First-principles data

Sr3Au2Sn4 (space group C2/m); r2SCAN; distance to the convex hull 45 meV atom⁻¹; cohesive energy per atom 3.51 eV atom⁻¹; DOS at the Fermi level 0.40 per eV per atom; unrenormalised electronic heat capacity coefficient 8.37 mJ/(mol K²); D_calc 7.25 g/cc; formation energy with SOC -0.706 eV atom⁻¹
Cr3IrB3 (space group Cmcm); r2SCAN; distance to the convex hull 99 meV atom⁻¹; cohesive energy per atom 5.45 eV atom⁻¹; DOS at the Fermi level 0.35 per eV per atom; unrenormalised electronic heat capacity coefficient 5.74 mJ/(mol K²); D_calc 9.16 g/cc; formation energy with SOC -0.287 eV atom⁻¹
Mn3RhP2 (space group Pmc21); r2SCAN; distance to the convex hull 7 meV atom⁻¹; cohesive energy per atom 4.30 eV atom⁻¹; DOS at the Fermi level 0.47 per eV per atom; unrenormalised electronic heat capacity coefficient 6.60 mJ/(mol K²); D_calc 6.81 g/cc
Rh6PtGa (space group C2/m); r2SCAN; distance to the convex hull 25 meV atom⁻¹; cohesive energy per atom 5.33 eV atom⁻¹; DOS at the Fermi level 1.16 per eV per atom; unrenormalised electronic heat capacity coefficient 21.84 mJ/(mol K²); D_calc 13.14 g/cc; formation energy with SOC -0.182 eV atom⁻¹
NbCoRu2 (space group P4/mmm); r2SCAN; distance to the convex hull 82 meV atom⁻¹; cohesive energy per atom 6.05 eV atom⁻¹; DOS at the Fermi level 0.90 per eV per atom; unrenormalised electronic heat capacity coefficient 8.44 mJ/(mol K²); D_calc 10.65 g/cc
Ti2CrIr2PdAl2 (space group P-4m2); r2SCAN; distance to the convex hull 8 meV atom⁻¹; cohesive energy per atom 5.63 eV atom⁻¹; DOS at the Fermi level 0.44 per eV per atom; unrenormalised electronic heat capacity coefficient 8.32 mJ/(mol K²); D_calc 10.13 g/cc; formation energy with SOC -0.826 eV atom⁻¹
Au3Zn13 (space group Amm2); r2SCAN; distance to the convex hull 60 meV atom⁻¹; cohesive energy per atom 1.91 eV atom⁻¹; DOS at the Fermi level 0.32 per eV per atom; unrenormalised electronic heat capacity coefficient 12.2 mJ/(mol K²); D_calc 10.12 g/cc; formation energy with SOC -0.082 eV atom⁻¹
AlTa3N4 (space group Pm-3m); r2SCAN; distance to the convex hull 570 meV atom⁻¹; cohesive energy per atom 6.68 eV atom⁻¹; DOS at the Fermi level 0.44 per eV per atom; unrenormalised electronic heat capacity coefficient 8.24 mJ/(mol K²); D_calc 12.57 g/cc; formation energy with SOC -0.851 eV atom⁻¹
Fe3Co3Ni2 (space group Immm); r2SCAN; distance to the convex hull 38 meV atom⁻¹; cohesive energy per atom 4.82 eV atom⁻¹; DOS at the Fermi level 0.43 per eV per atom; unrenormalised electronic heat capacity coefficient 8.16 mJ/(mol K²); D_calc 8.55 g/cc
CaPd2Sn (space group P63/mmc); r2SCAN; distance to the convex hull 19 meV atom⁻¹; cohesive energy per atom 4.13 eV atom⁻¹; DOS at the Fermi level 0.52 per eV per atom; unrenormalised electronic heat capacity coefficient 4.96 mJ/(mol K²); D_calc 7.44 g/cc; formation energy with SOC -0.744 eV atom⁻¹
Cu2Sb2S5 (space group C2/m); r2SCAN+rVV10; distance to the convex hull 103 meV atom⁻¹; cohesive energy per atom 3.46 eV atom⁻¹; DOS at the Fermi level 0.55 per eV per atom; unrenormalised electronic heat capacity coefficient 11.70 mJ/(mol K²); D_calc 4.53 g/cc; formation energy with SOC -0.207 eV atom⁻¹
Li2EuGe (space group Pmmn); r2SCAN; distance to the convex hull 0.0 meV atom⁻¹; cohesive energy per atom 2.79 eV atom⁻¹; DOS at the Fermi level 0.39 per eV per atom; unrenormalised electronic heat capacity coefficient 3.64 mJ/(mol K²); D_calc 4.49 g/cc